Computed values

compound	symmetry	case	method	Raman scattering efficiency of the strongest peak in the 120–400 cm⁻¹ range [10⁻⁹ per cm and steradian]	differential Raman cross-section per unit volume summed over all non-LO lines between 120 and 400 cm⁻¹ [10⁻⁹ per cm and steradian]	area of the most intense Raman band in the 120–400 cm⁻¹ range as a percentage of the full-spectrum area [%]	maximum zone-center phonon frequency without the nonanalytic correction [cm-1]
Na5TiNb3O12	P3	window: 120 400	PBEsol	1017.1	6570.0	8	864